Calculated properties

compound, symmetry, functional, result
InSb3SeTe5, Pm, PBE+D3(BJ), unit cell volume 300.2 Å³; number of atoms in the cell 10; volume per atom 30.02 Å³
RuSeZr₆, P1̄, DFT (r2SCAN), unit-cell volume 174.9 Å³; number of atoms in the cell 8; volume per atom 21.86 Å³
Ba₃OSn, Imma, r2SCAN+rVV10, unit cell volume (Z = 4) 642.6 Å³; volume per atom 32.13 Å³
LaScSi, I4/mmm, DFT (r2SCAN), cell volume V 308.4 Å³; number of atoms in the cell 12
Al₅As₄GaSb₂, P3m1, DFT (r2SCAN), unit cell volume (Z = 1) 300.0 Å³
B2 RuTi, -, DFT (PBEsol), unit-cell volume 28.20 Å³; number of atoms in the cell 2
Au₂NiPt, P6̄m2, MACE-MPA-0 (machine-learned potential), unit cell volume 63.24 Å³; number of atoms in the cell 4; volume per atom 15.81 Å³
CuAu-ordered AlAs₂Ga, -, RPBE, unit cell volume 98.40 Å³; number of formula units Z 1
BiO₁₂Y₆, R3̄, HSE12s, "unit cell volume (hexagonal axes, 57 atoms) 779.5 Å³; volume per atom 13.68 Å³"
Fe₇N₂Ni, Amm2, DFT (r2SCAN), unit cell volume 212.4 Å³; number of formula units Z 2
C₅Ge₃Pb₄Zr₄, P3m1, rev-vdW-DF2, cell volume V 339.7 Å³; number of formula units Z 1
Ca₂O₆SnTa, P4/mmm, DFT (PBE), unit cell volume (10 atoms) 137.5 Å³
MnRu, Pm-3m, DFT (PBEsol), volume of the unit cell 25.65 Å³; number of formula units Z 1; volume per atom 12.83 Å³
gallium arsenide, P6₃/mmc, PET-MAD-S 1.6 (machine-learned potential), volume of the unit cell 76.74 Å³; number of atoms in the cell 4
HfSSe, P6₃mc, LDA+SOC, volume of the unit cell 130.9 Å³; number of atoms in the cell 6
MoSi₄V, Cmmm, DFT (r2SCAN), volume of the unit cell 156.0 Å³; number of atoms in the cell 12
ordered Na₀.₅Li₀.₅NiO₂, Imma, PBE+U, volume of the conventional unit cell (32 atoms) 299.8 Å³
Na3MnFe2O6, P-1, r2SCAN+U, cell volume V 127.6 Å³; number of atoms in the cell 12
Nb, Im-3m, DFT (r2SCAN), unit-cell volume (2 atoms) 36.54 Å³
PbSn₅Te₆, C2/m, DFT (r2SCAN), unit-cell volume (Z = 2) 786.8 Å³
Sr2Hg4CdAl, R-3m, DFT (PBEsol), "unit cell volume (hexagonal axes, Z = 3) 588.1 Å³"
IrMn₂Pd₃Zn₃, P1̄, DFT (r2SCAN), unit-cell volume 252.0 Å³; number of formula units Z 2; volume per atom 14.00 Å³
AuPr₅Pt₃, P6₃/mcm, DFT (r2SCAN), cell volume (18 atoms) 472.5 Å³
Al₂KLiTe₄, I4̄, DFT (r2SCAN), conventional cell volume 539.8 Å³; number of formula units Z 2
GaIr₂Ti, Fm3̄m, AM05, unit cell volume (16 atoms) 226.3 Å³
LaInSiGe, P3m1, HSE12, conventional cell volume (8 atoms) 193.7 Å³
CsAgSe, P4/nmm, r2SCAN+rVV10, cell volume V (6 atoms) 178.7 Å³
Co₃IrSi₈, Cmmm, DFT (PBEsol), cell volume V (Z = 2) 315.7 Å³; volume per atom 13.15 Å³
stishovite (silica), -, DFT (LDA), conventional cell volume 46.05 Å³; number of atoms in the cell 6
K2LaBiO4, P2/m, DFT (r2SCAN), unit cell volume (Z = 1) 143.5 Å³
calcium carbide-I, I4/mmm, DFT (PBEsol), conventional cell volume (Z = 2) 92.84 Å³; volume per atom 15.47 Å³
N2H8AtCl, F-43m, BEEF-vdW, cell volume 630.5 Å³; number of formula units Z 4; volume per atom 13.14 Å³